Crystal, Theory, Remark, Vibrational entropy at 300 K [k_B per atom], Zero-point energy [meV/atom]
"a-Si:H (48 at.% H, 2.115 g/cm3)", r2SCAN+rVV10, a learned potential made the glass, 1.61, 136
"amorphous hafnium aluminum titanium zirconium oxide (Al/(Hf+Al+Ti+Zr) = 0.31, Ti/(Hf+Al+Ti+Zr) = 0.06, Zr/(Hf+Al+Ti+Zr) = 0.06)", r2SCAN+rVV10, a learned potential made the glass, 2.18, 74.6